With r2SCAN+rVV10, we obtain for the (001) surface of RhPdAuIn2 in Pmc21 a surface energy of 1.2 J/m2.